formula, space group, system, functional, remark, calculated band-gap energy [eV]
In2S, R-3m, -, r2SCAN+rVV10, -, 0.00
NiTa2O6, Cmmm, -, DFT-HSE06, not the ground state, 2.98
O6 Pb3 Tc1, Cmc21, -, r2SCAN+rVV10, -, 0.25
ordered Ta0.5Nb0.5CoSi0.75Ge0.25, I-42m, -, DFT-HSE06, -, 1.75
(11-20)-oriented Ag4 Cu1 In1 surface, P3m1, 8.8 Å film, DFT-HSE06, -, 0.00
Bi1 Cu1 Sn1 Te3, P21/m, -, sX-LDA, -, 0.00
Cl6 H1 K1 Rh1, P1, -, DFT-HSE06, -, 1.25
VSe2, R3m, at 2 GPa, r2SCAN+D3(BJ), doubtful: the gap is so narrow that the bands may be crossed or inverted, 0.10